With r2SCAN, we obtain for 9R-BaRuO3 in R-3m (+1.8% shear strain between [1-100] and [11-20]) an average nearest-neighbor distance of 2.160 angstrom, a min. Ba–1NN distance of 2.853 angstrom and a longest Ba bond length in the first coordination shell of 2.987 angstrom.
Calculations on SrLa2Pd9 in R-3m with r2SCAN yield a free-carrier plasma energy without interband screening of 2.48 eV, a lowest of the three principal unscreened plasma energies of 1.43 eV, a first (lowest) plasmon energy of 9.14 eV, a −Re(ε)/Im(ε) at a wavelength of 633 nm of 0.13, an α_s (opaque sample) of 44 % and a VLT (10 nm film) of 25 %.
Calculations on triclinic WTiZrSnS8 in P-1, No. 2 with r2SCAN yield an a of 6.887 angstrom, a b of 7.071 angstrom, a cell parameter along the c axis of 7.351 angstrom, a calculated density of 4.357 g/cm³ and an average nearest-neighbor distance of 2.443 angstrom.
Calculations on interstitial H (H_i) in hexagonal Sr3GaN3 in P6_3/m, No. 176 (in the growth that favours it most) with r2SCAN with HSE06 band edges yield a formation energy for E_F in the middle of the band gap of -0.24 eV.
Calculations on BaZnCrF7 in P21/c with r2SCAN+U yield an absolute difference between majority- and minority-spin VBM energies of 1.04 eV and an E_CBM(opposite spin) − E_CBM of 0.87 eV.
With r2SCAN, we obtain for tetragonal PdCuSn4 in I4/mcm, No. 140 a main component V_zz of the EFG tensor at Pd of -0.89 ×10²¹ V/m², an electric field gradient asymmetry η at the palladium nucleus of 0.00, a magnitude of the Pd quadrupole coupling constant of 14.2 MHz, a highest NQR transition frequency for Pd of 4.26 MHz, a main component V_zz of the EFG tensor at Cu of -1.78 ×10²¹ V/m² and an electric field gradient asymmetry η at the copper nucleus of 0.00.
With r2SCAN, we obtain for tetragonal RhPd2Zn3 in P4/mmm, No. 123 a real part of the dielectric function at 633 nm of -5.9 and an imaginary part of the dielectric function at 633 nm of 17.
With r2SCAN+U shifted to the HSE06 gap, we obtain for monoclinic Sr2GaWO6 in P2_1/c, No. 14 a theoretical blueshift of the absorption onset from the bandgap of 0.34 eV, a direct optical absorption onset E_onset at 10 μm⁻¹ of 1.91 eV, a 589 nm absorption coefficient due to k-conserving transitions of 6.5 per μm and an ideal PCE at 0.5 μm absorber thickness (direct transitions only) of 12.0 %.
Calculations on a neutral Ta vacancy (14-fold site) in Ta8W in I4/mmm (27-atom cell, W-rich) with r2SCAN yield an energy of formation of 3.9 eV.
Calculations on Sr3Pd2Zn in Pnma with r2SCAN yield a main component V_zz of the EFG tensor at Zn of 6.34 ×10²¹ V/m², an electric field gradient asymmetry η at the zinc nucleus of 0.11, a magnitude of the Zn quadrupole coupling constant of 18.7 MHz and a highest NQR transition frequency for Zn of 5.60 MHz.
Calculations on triclinic Pb4H6Cl10Si4 in P-1, No. 2 (at 4.5 GPa) with r2SCAN+rVV10 yield a theoretical E_g^dir of 1.775 eV.
With r2SCAN+rVV10, we obtain for neutral antisite Ga on the Li sublattice (Ga_Li) in cubic LiRh4GaO8 in F-43m, No. 216 (56-atom cell, from the pure elements) an energy of formation of 2.7 eV.
With r2SCAN+rVV10, we obtain for SiB3(110)/perovskite CaSnO3(010) a work of interfacial separation of 3.10 J/m2, a minimum interfacial distance of 1.42 angstrom and an interfacial dipole of 0.0127 eV.
With r2SCAN, we obtain for NaGeNO in Pmmn a m_e* of 0.25 m_e.
Calculations on orthorhombic Bi4O4Se3 in Amm2, No. 38 with HSE06 yield a theoretical smallest valence-to-conduction band separation at the same k-point of 1.59 eV, a theoretical energy gap including spin-orbit interaction of 0.69 eV and a theoretical direct band gap with SOC of 0.82 eV.
With HSE06 + spin-orbit coupling, we obtain for orthorhombic Ba2ZnHfS5 in Cmc2_1, No. 36 an a-axis Seebeck coefficient α_a (undoped, T = 900 K) of -902 uV/K, an intrinsic Seebeck coefficient along the b axis at 900 K of 462 uV/K and an intrinsic Seebeck coefficient along the c axis at 900 K of -572 uV/K.
Calculations on tetragonal Ti4WIn3 in P4/mmm, No. 123 with PBEsol yield a formation energy per atom of -0.2 eV/atom.
Calculations on orthorhombic HfCuSi (210) in Pnma, No. 62 with r2SCAN yield a WF of 4.3 eV.
With SevenNet-l3i5 (machine-learned potential), we obtain for LaSc4 in I4/mmm (+1.2% uniaxial strain along [001]) a lowest zone-centre optic mode frequency (negative when imaginary) of 59.83 cm⁻¹.
With DD-RSH-CAM, we obtain for interstitial Al (Al_i) in t-ZrO2 (remark: further charges may be stable) a (+3/+1) level relative to the valence band maximum of 5.62 eV and a (+3/+1) level's depth below the conduction band minimum of 1.04 eV.
With r2SCAN, we obtain for orthorhombic CaNi5B2 in Immm, No. 71 an average volume per atom of 11 Å3/atom.
Calculations on La6Sb3AsP2 in C2/m with r2SCAN+rVV10 yield a mean atoms-in-molecules (AIM) charge on La of 1.64 e, a mean atoms-in-molecules (AIM) charge on Sb of -1.56 e, a mean atoms-in-molecules (AIM) charge on As of -1.69 e and a mean atoms-in-molecules (AIM) charge on P of -1.75 e.
Calculations on orthorhombic Au4InSb3 in Cmmm, No. 65 with r2SCAN yield an elastic stiffness C11 of 116 GPa, an elastic stiffness C12 of 46.7 GPa, an elastic stiffness C13 of 100 GPa, an elastic stiffness C22 of 167 GPa, an elastic stiffness C23 of 46.3 GPa and an elastic stiffness C33 of 119 GPa.
Calculations on tetragonal BaMnAsF in P4/nmm, No. 129 with GW (G0W0 from r2SCAN) yield a theoretical smallest valence-to-conduction band separation at the same k-point of 1.84 eV, a theoretical energy gap including spin-orbit interaction of 1.78 eV, a renormalisation factor Z at the valence-band maximum of 0.73 and a Z_CBM of 0.75.